Q: What does r2SCAN give for As1 Ir4 Mn5 Na1 (P4/nmm)?
A: The formation energy is -0.39 eV per atom.

Task: estimate the PET-OMat-S (machine-learned potential) result for Ag2 Al2 Pt1 Rh1 Ti2 (P-4m2).
Answer: volume 15.7 Å³ per atom

Task: estimate the r²SCAN+rVV10 result for a (0001) slab of hexagonal ZIS (P-3m1) (top layer S, then In).
Answer: calculated gap at face 0.51 eV

Q: What does r2SCAN give for substitutional Ni on the Pd site in Pd1 Te4 Ti1 (P-3m1) (substitution level 1/4) (remark: doubtful: it includes the strain energy of another functional's geometry)?
A: The substitution energy is 0.22 eV.